## C<sub>7</sub>H<sub>6</sub>NNaO<sub>3</sub>S<sub>2</sub>(001) surface (space group P2<sub>1</sub>2<sub>1</sub>2<sub>1</sub>), H-terminated, with CH beneath, from the bulk band edges
HSE06 results
E<sub>vac</sub> − E<sub>CBM</sub>: 2.18 eV

## SmMoO<sub>4</sub>F(010) surface (space group P2<sub>1</sub>/c), O-terminated, with O beneath, from the bulk band edges
HSE06 results
remark: 4f levels left out
E<sub>vac</sub> − E<sub>CBM</sub>: 4.56 eV

## GaVO<sub>3</sub>(0001) surface (space group P6<sub>3</sub>/mmc), terminated by a half-occupied layer of GaO, with O beneath, from the bulk band edges
r²SCAN+U results
E<sub>vac</sub> − E<sub>CBM</sub>: 4.18 eV

## β-K2SO4-type Cs<sub>2</sub>ZnCl<sub>4</sub>(010) surface, terminated by a half-occupied layer of Cl, with Cs<sub>2</sub>ZnCl<sub>2</sub> and 2 Cl beneath, from the bulk band edges
r²SCAN+rVV10 results
E<sub>vac</sub> − E<sub>CBM</sub>: 1.92 eV

## Sr2ZnGe2O7 (space group P-421m), (110) surface, ending in GeO over 2 O, from the bulk band edges
HSE06 results
E<sub>vac</sub> − E<sub>CBM</sub>: 2.57 eV

## Ca<sub>2</sub>SiSe<sub>4</sub>(100) surface (space group Pnma), Ca-terminated, with 2 Se beneath, from the bulk band edges
HSE06 results
E<sub>vac</sub> − E<sub>CBM</sub>: 0.34 eV

## C<sub>13</sub>H<sub>10</sub>CdFNO<sub>5</sub>(011) surface (space group P-1), O-terminated, with 2 H beneath, from the bulk band edges
r²SCAN+rVV10 results
E<sub>vac</sub> − E<sub>CBM</sub>: 3.38 eV

## half-Heusler ThPtSn(100) surface, Pt-terminated, with ThSn beneath, from the bulk band edges
r2SCAN results
E<sub>vac</sub> − E<sub>CBM</sub>: 3.75 eV

## MnCrSnO<sub>6</sub>(100) surface (space group P4<sub>2</sub>nm), terminated by 2 O, with O beneath, from the bulk band edges
r²SCAN+U results
E<sub>vac</sub> − E<sub>CBM</sub>: 6.90 eV

## Cu2Ga2Se3S (space group C2), (11-1) surface, ending in Cu over GaSe2, from the bulk band edges
HSE06 results
E<sub>vac</sub> − E<sub>CBM</sub>: 4.13 eV

## Cs<sub>2</sub>HgO<sub>2</sub>(110) surface (space group I4/mmm), Cs<sub>2</sub>HgO<sub>2</sub>-terminated, with Cs<sub>2</sub>HgO<sub>2</sub> beneath, from the bulk band edges
r²SCAN+rVV10 results
E<sub>vac</sub> − E<sub>CBM</sub>: 1.47 eV

## Bi3AsS6 (space group Cmc21), (110) surface, ending in S over Bi, from the bulk band edges
r²SCAN+rVV10 results
E<sub>vac</sub> − E<sub>CBM</sub>: 4.10 eV

## SrMgSi(001) surface (space group Pnma), Sr-terminated, with Si beneath, from the bulk band edges
r2SCAN results
E<sub>vac</sub> − E<sub>CBM</sub>: 1.87 eV

## Tl<sub>4</sub>V<sub>2</sub>O<sub>7</sub>(0001) surface (space group P-3m1), Tl-terminated, with 3 O beneath, from the bulk band edges
HSE06 results
E<sub>vac</sub> − E<sub>CBM</sub>: 2.16 eV

## CH3N5OZn (space group Pbcm), (100) surface, ending in H over O, from the bulk band edges
r²SCAN+rVV10 results
E<sub>vac</sub> − E<sub>CBM</sub>: 1.29 eV

## Na<sub>4</sub>SnSe<sub>4</sub>(001) surface (space group P-42<sub>1</sub>c), film thickness 10.9 Å
HSEsol results
E<sub>vac</sub> − E<sub>CBM</sub>: 3.75 eV

## B2 BaS(110) surface, BaS-terminated, with BaS beneath, from the bulk band edges
HSE06 results
E<sub>vac</sub> − E<sub>CBM</sub>: 2.07 eV
experiment: BaS (cubic, Fm-3m): surface electron affinity = 0.84 eV (800 K)

## CdSb2 (space group I4122), (100) surface, ending in half a plane of Cd over Sb, from the bulk band edges
r²SCAN+rVV10 results
E<sub>vac</sub> − E<sub>CBM</sub>: 4.46 eV

## AgInSeS (space group Cc), (010) surface, ending in Ag over InSeS, from the bulk band edges
r²SCAN+rVV10 results
E<sub>vac</sub> − E<sub>CBM</sub>: 5.16 eV

## MgTa<sub>2</sub>S<sub>4</sub>(010) surface (space group Imm2), terminated by 2 S, with 2 Ta beneath, from the bulk band edges
HSE06 results
E<sub>vac</sub> − E<sub>CBM</sub>: 5.22 eV

## BaSr<sub>2</sub>O<sub>3</sub>(10-10) surface (space group P-3m1), terminated by a half-occupied layer of BaO, with SrO beneath, from the bulk band edges
HSE06 results
E<sub>vac</sub> − E<sub>CBM</sub>: 0.23 eV

## Ca2ZrSi4O12 (space group P21/m), (001) surface, ending in 2 O over 2 Zr, from the bulk band edges
r2SCAN results
E<sub>vac</sub> − E<sub>CBM</sub>: 2.02 eV

## SnGeBi<sub>4</sub>Se<sub>8</sub>, nanosheet, +1% in-plane biaxial strain
mTASK results
remark: doubtful
E<sub>vac</sub> − E<sub>CBM</sub>: 5.42 eV

## B20 OsSi(111) surface, Os-terminated, with 3 Si beneath, from the bulk band edges
r2SCAN results
E<sub>vac</sub> − E<sub>CBM</sub>: 4.21 eV

## FeVMoO7 (space group P-1), (101) surface, ending in O (out of FeO2) over Mo, 2 O, O, FeO (out of FeO2) and 2 O, from the bulk band edges
HSE06 results
E<sub>vac</sub> − E<sub>CBM</sub>: 5.89 eV

## Sn2Se3 (space group Pnma), (001) surface, 21.4 Å film
r2SCAN results
E<sub>vac</sub> − E<sub>CBM</sub>: 4.70 eV

## FeAl<sub>3</sub>(101) surface (space group P4<sub>2</sub>/mnm), terminated by a half-occupied layer of Al, with Fe beneath, from the bulk band edges
r2SCAN results
E<sub>vac</sub> − E<sub>CBM</sub>: 4.33 eV

## CaRu2O6 (space group P-31m), (10-11) surface, ending in half a plane of Ca over O, from the bulk band edges
r2SCAN results
E<sub>vac</sub> − E<sub>CBM</sub>: 5.25 eV

## CdS(01-12) surface (space group R3m), terminated by a half-occupied layer of Cd, with S and S beneath, from the bulk band edges
r²SCAN+rVV10 results
E<sub>vac</sub> − E<sub>CBM</sub>: 4.83 eV
experiment: CdS (P63mc): surface electron affinity = 4.5 eV (approximate value)

## GaAlSeS, sheet, two layers, turned 180°, Se over Se
LDA results
remark: doubtful
E<sub>vac</sub> − E<sub>CBM</sub>: 3.66 eV

## LiBa<sub>3</sub>Ru<sub>2</sub>O<sub>9</sub>(001) surface (space group Cmcm), Li-terminated, with BaO<sub>3</sub> beneath, from the bulk band edges
r2SCAN results
E<sub>vac</sub> − E<sub>CBM</sub>: 3.79 eV

## Al<sub>6</sub>Ge<sub>5</sub>(10-11) surface (space group R-3c), Al-terminated, with Al and Ge beneath, from the bulk band edges
r2SCAN results
E<sub>vac</sub> − E<sub>CBM</sub>: 3.92 eV